We ran r2SCAN+U on BaCo₄Sb₂O₁₂ (I4/m) and found that its average QTAIM atomic volume of Ba is 24.4 Å³, its average QTAIM atomic volume of Co is 7.2 Å³, its average QTAIM atomic volume of Sb is 9.0 Å³ and its average QTAIM atomic volume of O is 11.7 Å³. We ran r2SCAN+rVV10 on NaInZrBr₆ (P-31c) and found that its average QTAIM atomic volume of Na is 9.4 Å³, its average QTAIM atomic volume of In is 30.5 Å³, its average QTAIM atomic volume of Zr is 12.8 Å³ and its average QTAIM atomic volume of Br is 40.3 Å³.